Computed values

| Formula | Space group | Case | Theory | Result |
|---|---|---|---|---|
| hexagonal BN | - | uniaxial ε_[11-20] = +1.6%, ε⊥ = 0 | GFN1-xTB (tight binding) | strain energy 5.994 meV atom⁻¹; uniaxial stress σ (positive in tension) 12.87 GPa |
| Ga3Al3N5P | Cm | biaxial ε∥ = -1.5%, (001) plane | DFT (PBEsol) | strain energy 5.225 meV atom⁻¹; ⟨σ∥⟩ (tension positive) -4.543 GPa |
| 3C-Ag | - | biaxial ε∥ = -0.75%, (001) plane | EAM (force field) | strain energy 0.492 meV atom⁻¹; ⟨σ∥⟩ (tension positive) -0.629 GPa |
| ordered In0.5Ga0.5N | R3m | -1.5% strain applied along the [0001] axis | MACE-MPA-0 (machine-learned potential) | strain energy 2.124 meV atom⁻¹; uniaxial stress σ (positive in tension) -3.220 GPa |
| beta-BaCu2S2 | - | biaxial ε∥ = -1.5%, (001) plane | DFT (PBEsol) | strain energy 4.605 meV atom⁻¹ |
| Li2O | Fm-3m | +0.75% shear strain between [001] and [110] | DFT (PBEsol) | strain energy 0.083 meV atom⁻¹; shearing stress (τ) 0.440 GPa |
| zinc-blende GaAs | - | biaxial ε∥ = +1.5%, (001) plane | DFT (PBE) | strain energy 3.275 meV atom⁻¹; ⟨σ∥⟩ (tension positive) 1.413 GPa |
| GaBAs2 | P-4m2 | (001)-plane biaxial strain: +2.4%, cell clamped out of plane | DFT (PBEsol) | strain energy 12.42 meV atom⁻¹; ⟨σ∥⟩ (tension positive) 4.750 GPa |
| wurtzite SiC | - | biaxial ε∥ = +3%, (10-10) plane | DFT (PBE) | strain energy 29.56 meV atom⁻¹; ⟨σ∥⟩ (tension positive) 14.54 GPa |
| SiS2 | P2_1/c | biaxial ε∥ = +1.5%, (100) plane | revPBE+D3(BJ) | strain energy 2.574 meV atom⁻¹; ⟨σ∥⟩ (tension positive) 1.240 GPa |
| ordered CdS0.5Te0.5 | P-4m2 | biaxial ε∥ = +0.75%, (001) plane | PBE+D3(BJ) | strain energy 0.298 meV atom⁻¹; ⟨σ∥⟩ (tension positive) 0.289 GPa |
| TiMoP | Pmn2_1 | biaxial ε∥ = +2.4%, (001) plane | PET-MAD-S 1.6 (machine-learned potential) | strain energy 17.84 meV atom⁻¹; ⟨σ∥⟩ (tension positive) 8.178 GPa |
| alpha-LiAlO2 | R-3m | +1.12% shear strain between [0001] and [1-100] | PET-MAD-S 1.6 (machine-learned potential) | strain energy 0.220 meV atom⁻¹; shearing stress (τ) 0.831 GPa |
| In2GaAlP2As2 | Pm | +1.2% biaxial strain in the (010) plane | SevenNet-0 (machine-learned potential) | strain energy 2.357 meV atom⁻¹; ⟨σ∥⟩ (tension positive) 1.266 GPa |
| c-BP | - | uniaxial ε_[110] = -1.5%, ε⊥ = 0 | PBEsol+D3(BJ) | strain energy 3.503 meV atom⁻¹; uniaxial stress σ (positive in tension) -6.486 GPa |
| CuAu-ordered GaP0.5As0.5 | P-4m2 | biaxial ε∥ = -3%, (001) plane | GFN1-xTB (tight binding) | strain energy 14.09 meV atom⁻¹; ⟨σ∥⟩ (tension positive) -3.317 GPa |